Computed values

HoRh4B4 (P42/nmc) | DFT-r2SCAN | unit-cell volume: 207.7 Å³ | number of formula units Z: 2 | volume per atom: 11.54 Å³